Simulation summary

Within r²SCAN+rVV10, tetragonal CsYTe4 (space group P4/nbm) is found to have a bulk modulus K of 31 GPa.
tetragonal Ca2TiRuO6 (space group P4/mmm) was studied in MACE-MPA-0 (machine-learned potential), where its bulk modulus K equals 177 GPa.
Within PET-OMAD-S (machine-learned potential), orthorhombic disilicon dinitride oxide (space group Cmc2_1) (at 12 GPa) is found to have a bulk modulus K of 113 GPa.
orthorhombic EuIrIn4 (space group Cmcm) was studied in r2SCAN, where its bulk modulus K equals 69 GPa.
zinc-blende BP (space group F-43m) (+1.6% uniaxial strain along [001]) was studied in PBEsol, where its bulk modulus K equals 163 GPa. In the lab, unstrained BP (cubic, F-43m) shows a bulk modulus of 165 GPa.
tetragonal Ba2PbZr3O9 (space group P4/mmm) was studied in MACE-MPA-0 (machine-learned potential), where its bulk modulus K equals 154 GPa.
L12 NbRu3 (space group Pm-3m) was studied in PBE, where its bulk modulus K equals 269 GPa.
monoclinic Ca2BeWN4 (space group C2) was studied in r²SCAN+rVV10, where its bulk modulus K equals 113 GPa.
cubic TaReCoGe (space group F-43m) was studied in r2SCAN, where its bulk modulus K equals 238 GPa.
Within r2SCAN, Ti2WIn (space group Fm-3m) is found to have a bulk modulus K of 159 GPa.
Within PBEsol, Na5Li3Te4 (space group P-43m) is found to have a bulk modulus K of 22 GPa.
LaIn (space group Pm-3m) (on the lattice of YIn) was studied in LDA, where its bulk modulus K equals 105 GPa.
hexagonal VFeB (space group P-62m) was studied in PBE, where its bulk modulus K equals 273 GPa.
Within r2SCAN, O-form phosphorus pentoxide is found to have a bulk modulus K of 43 GPa. Experiment gives P2O5 (amorphous) a bulk modulus of 24.8 GPa (293 K).
Within PBEsol, trigonal BaAlGeH (space group P3m1) (-1.6% uniaxial strain along [0001]) is found to have a bulk modulus K of 52 GPa.
triclinic manganese(III) sulfate (space group P1) was studied in r²SCAN+U, where its bulk modulus K equals 52 GPa.